First-principles data

Formula; Symmetry; System; Theory; Remark; Result
TiNiSi2; -; (100) film, about 11 Å thick (on the ordered crystal's own axes), with Ta for the outermost Ti; PBEsol; -; "mean nearest-neighbour distance 2.400 Å; geometric thickness (center to center of the outermost atoms) 9.205 Å; substituent–host nearest-neighbor distance in the film 2.547 Å"
AgZn₃ intermetallic; Imm2; -; r2SCAN; -; "plasma energy ħω_p 8.85 eV; Fermi velocity v_F (rms) 14.6 ×10⁵ m/s; bulk resistivity × electron mean free path 9.42 ×10⁻¹⁶ Ω m²; minimum plasma frequency 8.67 eV; ħω_p (max) 9.06 eV; resistivity–mean free path product along the best axis 9.10 ×10⁻¹⁶ Ω m²"
C16H14N2O4S; P21; -; r2SCAN+rVV10; -; "2p orbital population per N atom (occupied states) 3.7; occupied N 2p band center relative to the valence band maximum -4.23 eV; 3p orbital population per S atom (occupied states) 1.5; occupied S 3p band center relative to the valence band maximum -7.34 eV"
BaCu₃Ga intermetallic; Imma; -; r2SCAN; -; "4p orbital population per Ga atom (occupied states) 3.1; Ga 4p-band center vs. E_F (occupied states) -2.45 eV"
amorphous Al48Ta28Si24 oxide; -; -; r2SCAN; a learned potential made the glass; theoretical bandgap with tail states 3.702 eV
β-HfMo2O8; C2/c; Hf vacancy; r2SCAN with HSE06 band edges; -; "(+/0) thermodynamic transition level above the valence band edge 1.55 eV; donor ionization energy (+/0) 2.83 eV; acceptor ionization energy (0/-) 1.85 eV; (0/-) thermodynamic transition level below the conduction band edge 2.52 eV; (-/4-) thermodynamic transition level above the valence band edge 2.16 eV; (-/4-) thermodynamic transition level below the conduction band edge 2.22 eV"
CsK₂MgBr₅ (cesium potassium magnesium bromide); Immm; -; HSE06; -; "theoretical minimum direct band gap 5.15 eV; theoretical band-gap energy (incl. SOC) 5.08 eV"
Mg5ZnTe6; P-31m; -; PBEsol; -; lowest optical phonon frequency at Γ (imaginary shown as negative) 42.70 cm^-1